According to r2SCAN, Mn2Pd5Pt (Pbam) has a Vzz(Mn) of 0.32 ×10²¹ V/m², an EFG asymmetry parameter η at the Mn site of 0.15, an absolute value of the nuclear quadrupole coupling constant of manganese of 2.56 MHz and a highest Mn NQR frequency of 0.766 MHz.